Simulation summary

According to r2SCAN, Ti6Nb2VZn3 [Cmmm] (-2.4% biaxial strain in the (001) plane) has a longest distance from V to its first shell of neighbours of 3.215 Å and a strain normal to the (001) plane of 3.556 %. According to r2SCAN, Hf2TiVO8 [Pmm2] (+0.8% uniaxial strain along [010]) has a longest distance from V to its first shell of neighbours of 1.988 Å and a mean transverse strain of -0.228 %.